DFT results

r2SCAN+rVV10 predicts that amorphous Al47Si29P15Li9 oxide (remark: a learned potential made the glass) has a harmonic specific heat at 100 K of 0.267 J/(g K), a harmonic specific heat at 150 K of 0.432 J/(g K), a harmonic specific heat at 200 K of 0.572 J/(g K), a harmonic specific heat at 250 K of 0.688 J/(g K), a harmonic specific heat at room temperature of 0.783 J/(g K) and a harmonic specific heat at 400 K of 0.923 J/(g K).
r²SCAN gives the Ta4Mo3Ir (112) surface in Pmmm a workfunction of 4.63 eV.
r2SCAN+SOC predicts that Sr3TeSe2 in P-3m1 has a S (undoped, 900 K) of -574 μV K⁻¹.
r²SCAN gives BaPdAuAl2 in P4/nmm an Al 3p electron count per atom (filled states) of 2.3 and a centre of gravity of the occupied Al 3p states with respect to the Fermi energy of -2.75 eV.
r2SCAN+rVV10 with HSE06 band edges predicts that Te vacancy in YAgTe2 in P-421m has a transition level ε(+2/0) measured from the VBM of 0.55 eV and a transition level ε(+2/0) measured down from the CBM of 0.90 eV.
optB86b-vdW gives tetragonal barium tungstate a volume per atom of 16.7 Å³/atom.
r2SCANh predicts that ErB3C3 in P-62m (remark: 4f moments left out) has a net magnetization of 0.00 μB per atom.
r²SCAN gives MgCu2Ga in P4/mmm (+2.4% shear strain between [100] and [001]) a mean nearest-neighbor separation of 2.610 Å, a minimum distance from Ga to its nearest neighbors of 2.610 Å and a maximum distance from Ga to its first-shell neighbors of 2.879 Å.
r²SCAN gives the CuMgO2 (201) surface in Cmme (outermost layer O, subsurface Cu2Mg2O2) a γ_surf of 0.94 J m⁻².
GGA-PBEsol predicts that LaYZnGa in Imm2 has a theoretical bandgap of 0.00 eV.
r2SCAN+rVV10 predicts that Pnma NiSi(111) on I-42m Cu2CdSnTe4(001) has a shortest interatomic distance across the interface of 2.31 Å and an interfacial dipole shift of -0.10 eV.
r2SCAN with HSE06's shift gives amorphous Sn47Ge30In23 oxide (remark: a learned potential made the glass) a theoretical Tauc gap of 2.560 eV and a n (λ = 633 nm) of 2.005.